Calculated properties

We ran r2SCAN on hexagonal InScS2 (P63/mmc) and found that its enthalpy of formation is -1.52 eV/atom.
We ran r2SCAN on monoclinic Zn5Sc (C2/m) and found that its enthalpy of formation is -0.24 eV/atom.
When orthorhombic Fe6MnB2 (Immm) is calculated with r2SCAN, the enthalpy of formation is -0.04 eV/atom.
When Na2CeCuF8 (P-1) is calculated with r2SCAN, the enthalpy of formation is -3.12 eV/atom.
When rhombohedral ordered ScTe0.5S0.5 (R3m) is calculated with r²SCAN+rVV10 (remark: doubtful: it includes the strain energy of another functional's geometry), the enthalpy of formation is -1.78 eV/atom.
We ran r²SCANh on C14 Laves phase Fe2Nb and found that its enthalpy of formation is 0.02 eV/atom. Experimentally, Fe2Nb (P63/mmc) has a formation enthalpy of -14.7 kcal/mol (298 K).
When cubic WZnPb2O6 (Fm-3m) is calculated with HSE06 (remark: doubtful: it includes the strain energy of another functional's geometry), the enthalpy of formation is -1.59 eV/atom.
When monoclinic Cr2MgAgO8 (C2/m) is calculated with r2SCAN, the enthalpy of formation is -1.75 eV/atom.
We ran r²SCAN+rVV10 on rhombohedral ZrSbPS2 (R3m) and found that its enthalpy of formation is -1.02 eV/atom.
We ran r²SCAN+rVV10 on triclinic C24H24I2S2Si2 (P-1) and found that its enthalpy of formation is -0.04 eV/atom.
We ran LDA on tetragonal Zn2InZr (P4/mmm) and found that its enthalpy of formation is -0.35 eV/atom.
We ran r2SCAN on tetragonal Ru2CeP2 (I4/mmm) and found that its enthalpy of formation is -1.11 eV/atom.
When monoclinic TiHf2N2 (C2/m) is calculated with r2SCAN, the enthalpy of formation is -1.61 eV/atom.
We ran HSE06+D3 on Ag3SbSe4 (I-42m) and found that its enthalpy of formation is -0.11 eV/atom.
We ran MACE-MPA-0+D3(BJ) (machine-learned potential) on trigonal AlGa7TeSe7 (P3m1) and found that its enthalpy of formation is -0.57 eV/atom.
When tetragonal AgCo5Ti4 (P4/mmm) is calculated with PBEsol, the enthalpy of formation is -0.29 eV/atom.
When orthorhombic NiBaN (Pnma) is calculated with r2SCAN, the enthalpy of formation is -0.59 eV/atom.
We ran r2SCAN on monoclinic PbBa2F8 (Cm) and found that its enthalpy of formation is -3.29 eV/atom.
When tetragonal Sb2O2Te (I4/mmm) is calculated with LDA (remark: doubtful: it includes the strain energy of another functional's geometry), the enthalpy of formation is -0.99 eV/atom.
We ran r2SCAN on monoclinic NpYLa2O8 (P2/m) and found that its enthalpy of formation is -3.40 eV/atom.
When catangasite (TaGa3Ca3Si2O14) is calculated with r²SCAN+rVV10, the enthalpy of formation is -2.96 eV/atom.
We ran r2SCAN on Ti8Ru3Pd (P4/mmm) and found that its enthalpy of formation is -0.53 eV/atom.
We ran PBEsol on ZnInAlSeS3 (P1) and found that its enthalpy of formation is -0.80 eV/atom.
We ran LDA on BaSnPbO3 (Cc) (remark: doubtful: it includes the strain energy of another functional's geometry) and found that its enthalpy of formation is -1.94 eV/atom.